First-principles data

We ran r²SCAN+rVV10 shifted to the HSE06 gap on Cs2NaInBi2 (Ibam) and found that its n_∞ is 3.11, its ε_∞ is 9.65, its real part of the complex refractive index at 589 nm is 3.62, its double refraction at long wavelengths is 0.304, its birefringence Δn at 589 nm is 0.803 and its direct optical absorption onset E_onset at 1 μm⁻¹ is 1.01 eV.

When CsMnS2 (C2/c) is calculated with r²SCAN+rVV10 shifted to the HSE06 gap, the n_∞ is 2.22, the ε_∞ is 4.92, the real part of the complex refractive index at 589 nm is 2.20, the double refraction at long wavelengths is 0.419, the birefringence Δn at 589 nm is 0.527 and the direct optical absorption onset E_onset at 1 μm⁻¹ is 1.42 eV.

When HfZnF6 (Fm-3m, no. 225) is calculated with r²SCAN shifted to the HSE06 gap, the n_∞ is 1.43, the ε_∞ is 2.03, the real part of the complex refractive index at 589 nm is 1.43, the V_d is 88, the direct optical absorption onset E_onset at 1 μm⁻¹ is 9.19 eV and the computed excess of the optical onset over the energy gap is 0.55 eV.

When PaSr2CsS5 (Immm, no. 71) is calculated with r²SCAN+rVV10 shifted to the HSE06 gap, the n_∞ is 2.21, the ε_∞ is 4.88, the real part of the complex refractive index at 589 nm is 2.37, the double refraction at long wavelengths is 0.090, the birefringence Δn at 589 nm is 0.101 and the direct optical absorption onset E_onset at 1 μm⁻¹ is 2.67 eV.

We ran r²SCAN shifted to the HSE06 gap on In2YTlO6 (R3, no. 146) and found that its n_∞ is 2.09, its ε_∞ is 4.38, its real part of the complex refractive index at 589 nm is 2.18, its double refraction at long wavelengths is 0.081, its birefringence Δn at 589 nm is 0.093 and its V_d is 14.

When RuCoKCl6 (C2, no. 5) is calculated with r²SCAN+U+rVV10 shifted to the HSE06 gap, the n_∞ is 1.86, the ε_∞ is 3.45, the real part of the complex refractive index at 589 nm is 1.96, the double refraction at long wavelengths is 0.090, the birefringence Δn at 589 nm is 0.154 and the direct optical absorption onset E_onset at 1 μm⁻¹ is 2.22 eV.

We ran r²SCAN+rVV10 shifted to the HSE06 gap on Tl2PbIn2Cl6 (C2/m) and found that its n_∞ is 2.10, its ε_∞ is 4.42, its real part of the complex refractive index at 589 nm is 2.22, its double refraction at long wavelengths is 0.077, its birefringence Δn at 589 nm is 0.124 and its direct optical absorption onset E_onset at 1 μm⁻¹ is 3.10 eV.

We ran r²SCAN shifted to the HSE06 gap on orthorhombic Ru2Ge3 and found that its n_∞ is 4.57, its ε_∞ is 20.9, its real part of the complex refractive index at 589 nm is 5.57, its double refraction at long wavelengths is 0.243, its birefringence Δn at 589 nm is 1.453 and its direct optical absorption onset E_onset at 1 μm⁻¹ is 1.50 eV.